## tetragonal AgInS2(101) on top of tetragonal ZnSnP2(101), lattice match 2
r2SCAN+rVV10 with HSE06 band edges results
remark: this method missed its lab check
valence offset (film less substrate): -0.32 eV
conduction offset (film less substrate): -0.58 eV

## YbFe2Ge2 [I4/mmm], (001) surface, ending in half a plane of Yb over Ge
r2SCAN results
outer atoms move out from slab middle (Yb): -0.27 Å

## C15Bi2O15W3 [P-1], at 1 GPa
DD-PBE0+SOC results
theoretical smallest direct gap: 2.846 eV

## GeSiC [Ima2], at 3 GPa
WC results
density of states within about 0.2 eV of the Fermi level: 0.372 states/eV per atom